At the r2SCAN+SOC level, TaAsTe (space group Immm) shows a density of states within about 0.2 eV of the Fermi energy of 0.477 states/eV per atom.
At the DFT (LDA) level, AlB2-type MgB2 (space group P6/mmm) (+1.5% uniaxial strain parallel to [11-20]) shows a density of states within about 0.2 eV of the Fermi energy of 0.233 states/eV per atom, a ⟨vF⟩ of 8.381 10⁵ m/s, an elastic strain energy of 2.799 meV atom⁻¹ and a σ_uniaxial (tensile > 0) of 6.390 GPa.
According to DFT-PBEsol, the (001) face of Mo2Hf2C3 (space group C2/m) (5.2-Å-thick slab) has a density of states within about 0.2 eV of the Fermi energy of 0.695 states/eV per atom.
According to mBEEF, Sn2TiSc3N2 (space group P3m1) (under biaxial strain of +0.8% in the (0001) plane) has a density of states within about 0.2 eV of the Fermi energy of 0.397 states/eV per atom.
According to DFT (LDA), a (001)-oriented film of VP4 (approx. thickness 8 Å, As instead of the outermost P) has a density of states within about 0.2 eV of the Fermi energy of 0.504 states/eV per atom.
According to HSE06+D3(BJ), Zr3S4Te2 (space group P3m1) has a density of states within about 0.2 eV of the Fermi energy of 0.159 states/eV per atom.
At the r2SCAN-L level, SnPdMg5 (space group P4/mmm) shows a density of states within about 0.2 eV of the Fermi energy of 0.272 states/eV per atom.
At the r2SCAN+SOC level, Al5Ni3Pt2 (space group C2/m) (under biaxial strain of +1.5% in the (001) plane) shows a density of states within about 0.2 eV of the Fermi energy of 0.379 states/eV per atom.